Simulation summary

Compound & Space group & Theory & Cell volume V [Å³] & Number of formula units Z & Volume per atom [Å³] \\
\hline
LuLiO2 & No. 156 & r2SCANh & 49.52 & 1 & 12.38 \\